- ordered Ti0.5Zr0.5WN2 (space group Amm2): PBEsol+DMFT largest paramagnetic-state d-shell local moment at long times 0.044 Bohr magnetons, largest instantaneous d-shell moment m_inst 1.441 Bohr magnetons, m*/m_band 1.057
- CuVO3 (space group C2/c): r²SCAN mean atomic volume 13.1 Å^3/atom
- C11H13BrN2O (space group P21): r2SCAN+rVV10 computed lowest direct bandgap 4.02 eV
- Ca2SiB2O7 (space group P-421m), (201) surface, ending in 2 O over O: r²SCAN surface energy σ 0.91 J m-2
- SrSeF6 (space group Fm-3m): r²SCAN Bader volume averaged over Sr sites 18.0 Å³, Bader volume averaged over Se sites 9.4 Å³, Bader volume averaged over F sites 17.4 Å³
- RbK5F6 (space group C2/m): r2SCAN with spin–orbit coupling r²SCAN energy gap with spin-orbit interaction 6.78 eV
- Cd2UWO8 (space group Cmmm): r2SCAN with spin–orbit coupling r²SCAN energy gap with spin-orbit interaction 1.64 eV
- ML α-In2Se3 (tetrahedral indium down) on an osmium(0001) electrode: r2SCAN+rVV10 (remark: the sheet didn't stay whole) rigid work of separation 2.473 J m-2, interlayer distance 2.229 Å, contact work function 5.511 eV, E_vac(with sheet) − E_vac(without sheet) -0.180 eV
- neptunium monophosphide (NpP) (space group Fm-3m): HSE06 net spin moment 1.84 Bohr magnetons per atom
- Cu3NbSe2S2 (space group Cmm2), excess electron self-trapped as a small polaron: r²SCAN (remark: no self-trapped carrier was found) E_trap 0.00 eV
- Y5Mo2O12 (space group P21/m): r2SCAN+U hull distance 0.0 meV per atom, D_calc 5.46 g/cc
- CaNi5Ge3(001) surface (space group P4/mbm), terminated by half a plane of Ca over Ge: r²SCAN E_vac − E_F 2.52 eV
- NiCoMoS4 (space group Pmm2): r2SCAN+rVV10 D_calc 5.16 g/cc, ΔE vs. competing phases 43 meV per atom, cohesive energy 4.70 eV/atom, DOS at the Fermi level 0.24 per eV per atom
- Rb2LaNb2O7Cl (space group P4/mmm): r²SCAN shear elastic modulus 31 GPa, modulus of elasticity in tension 80 GPa
- BaCr(AsO4)2 (space group C2/m): r2SCAN+U and HSE06 ω_LO,max 920 cm^-1
- KAgCoBr4 (space group I-4): r2SCAN+U+rVV10 K 3p orbital occupancy per atom 6.0, mean energy of the filled potassium 3p states measured from the valence band edge -12.53 eV, Ag 4d orbital occupancy per atom 9.9, mean energy of the filled silver 4d states measured from the valence band edge -1.88 eV, Co 3d orbital occupancy per atom 7.3, mean energy of the filled cobalt 3d states measured from the valence band edge -3.88 eV